* FeCo₄PdPt₅Cu [Pm]: r²SCAN (remark: another spin order may be lower) total magnetic moment per formula unit 13.66 Bohr magnetons
* TiMnFeCo [F4̄3m]: PBEsol total spin moment 4.11 μB per formula unit